Simulation summary

Calculations on As2CoLaNi (P4/nmm) with r2SCAN yield a cohesive energy of 4.64 eV/atom, a states at Fermi level of 0.50 per eV per atom, an unenhanced Sommerfeld coefficient of 5.85 mJ/(mol K²) and a density of 8.05 g/cm³.

Calculations on C2Nb2Zr (Immm) with r2SCAN yield a cohesive energy of 7.50 eV/atom, a states at Fermi level of 0.29 per eV per atom, an unenhanced Sommerfeld coefficient of 3.40 mJ/(mol K²) and a density of 7.06 g/cm³.

With r2SCAN, we obtain for In5Mg (P4/mmm) a cohesive energy of 2.32 eV/atom, a states at Fermi level of 0.41 per eV per atom, an unenhanced Sommerfeld coefficient of 5.76 mJ/(mol K²) and a density of 6.58 g/cm³.

Calculations on V3GaAl (C2/m) with r2SCAN yield a cohesive energy of 4.35 eV/atom, a states at Fermi level of 0.59 per eV per atom, an unenhanced Sommerfeld coefficient of 7.00 mJ/(mol K²) and a density of 5.77 g/cm³.

Calculations on Bi7Sb5 (Cm) with r2SCAN+rVV10 yield a cohesive energy of 2.66 eV/atom, a states at Fermi level of 0.016 per eV per atom, an unenhanced Sommerfeld coefficient of 0.5 mJ/(mol K²), a density of 8.53 g/cm³ and a formation energy with spin-orbit coupling of 0.020 eV/atom.

With r2SCAN, we obtain for GaIn6 (C2/m) a cohesive energy of 2.44 eV/atom, a states at Fermi level of 0.46 per eV per atom, an unenhanced Sommerfeld coefficient of 7.56 mJ/(mol K²) and a density of 7.02 g/cm³.

With r2SCAN, we obtain for La3Si (Pnma) a cohesive energy of 4.57 eV/atom, a states at Fermi level of 0.76 per eV per atom, an unenhanced Sommerfeld coefficient of 7.16 mJ/(mol K²) and a density of 5.67 g/cm³.

Calculations on Al3V4W2 (P-1) with r2SCAN yield a cohesive energy of 5.21 eV/atom, a states at Fermi level of 0.54 per eV per atom, an unenhanced Sommerfeld coefficient of 11.43 mJ/(mol K²), a density of 8.32 g/cm³ and a formation energy with spin-orbit coupling of -0.159 eV/atom.

Calculations on Ba2Rh3 (Cmce) with r2SCAN yield a cohesive energy of 4.28 eV/atom, a states at Fermi level of 0.58 per eV per atom, an unenhanced Sommerfeld coefficient of 6.85 mJ/(mol K²) and a density of 7.94 g/cm³.

Calculations on Am4AuPd3 (Pmm2) with r2SCAN yield a cohesive energy of 3.80 eV/atom, a states at Fermi level of 0.61 per eV per atom, an unenhanced Sommerfeld coefficient of 11.52 mJ/(mol K²), a density of 12.57 g/cm³ and a formation energy with spin-orbit coupling of -0.709 eV/atom.

With r2SCAN, we obtain for Ga6In8Mg (R-3) a cohesive energy of 2.48 eV/atom, a states at Fermi level of 0.41 per eV per atom, an unenhanced Sommerfeld coefficient of 14.5 mJ/(mol K²) and a density of 6.25 g/cm³.

With r2SCAN, we obtain for In4SnBi (Pmma) a cohesive energy of 2.51 eV/atom, a states at Fermi level of 0.43 per eV per atom, an unenhanced Sommerfeld coefficient of 6.12 mJ/(mol K²), a density of 7.77 g/cm³ and a formation energy with spin-orbit coupling of 0.013 eV/atom.